DFT results

crystal	symmetry	theory	result
MgCl2	Pnnm	DFT-r2SCAN	unit-cell volume 130.2 Å³; number of atoms in the cell 6
rock-salt tin antimonide	Fm3̄m	PET-MAD-S 1.6 (machine-learned potential)	unit-cell volume (Z = 4) 229.6 Å³